First-principles data

HSE06 run on cubic ZrRhCo4 (space group F-43m) finished: computed band gap = 0.0 eV